Computed values

Formula & Symmetry & Theory & Result \\
\hline
tetragonal Pd$_5$LaP & P4/mmm & HISS+SOC & unit cell volume 119.2 Å³; number of formula units Z 1 \\
zincite (ZnO) & - & PBE+D3(BJ) & unit cell volume (4 atoms) 48.86 Å³ \\
monoclinic Zn$_2$MgSe$_3$ & Cc & HSEsol & unit cell volume (24 atoms) 563.5 Å³ \\
hexagonal PbRhSc$_3$Y$_3$Si & P$\bar{6}$ & vdW-DF3-opt2 & unit cell volume (9 atoms) 210.7 Å³; volume per atom 23.41 Å³ \\
VNbRh6 & P4/mmm & GGA-PBEsol & unit cell volume 109.9 Å³; number of formula units Z 1; volume per atom 13.74 Å³ \\
orthorhombic SiSe$_2$ & Ibam & HSE & unit cell volume (Z = 12) 1080 Å³ \\
orthorhombic ordered AlP$_{0.25}$As$_{0.75}$ & Amm2 & GGA-PBE & unit cell volume 365.4 Å³; number of atoms in the cell 16; volume per atom 22.84 Å³ \\
rhombohedral Al$_6$Hf$_5$C$_9$ & R$\bar{3}$m & r²SCAN & unit cell volume (hexagonal axes, Z = 3) 708.6 Å³ \\